r2SCAN+rVV10 run on K4InNp3Se8 [R-3m] finished: electronic density of states at the Fermi level N(EF) = 0.11 per eV per atom
r2SCAN+rVV10 run on La4SiAs2Se [P2/m] finished: electronic density of states at the Fermi level N(EF) = 0.13 per eV per atom
r2SCAN run on YRuGeSi [P2_1/m] finished: electronic density of states at the Fermi level N(EF) = 0.33 per eV per atom
r2SCAN run on La3S4 [I-43d] finished: electronic density of states at the Fermi level N(EF) = 0.94 per eV per atom
r2SCAN run on La2CuHfS5 [Cmc21] finished: electronic density of states at the Fermi level N(EF) = 0.18 per eV per atom
r2SCAN run on ScTiPt2Cu2Al2 [P-4m2] finished: electronic density of states at the Fermi level N(EF) = 0.49 per eV per atom
r2SCAN run on YbSi3 [I4/mmm] finished: electronic density of states at the Fermi level N(EF) = 0.56 per eV per atom
r2SCAN run on ScMg2Ge [P4/mmm] finished: electronic density of states at the Fermi level N(EF) = 0.34 per eV per atom